Crystal	Space group	System	Theory	Result
K2NaCuF6 elpasolite	-	-	r2SCAN meta-GGA	magnetic moment per atom 0.0 μB per atom
orthorhombic Ni3O4	#65	at 600 K	r²SCAN+U	cubic-to-harmonic force ratio in percent at classical thermal displacements 19; 4ph percentage of the scattering rate of heat-carrying modes 8; coherence contribution to lattice thermal conductivity in percent 4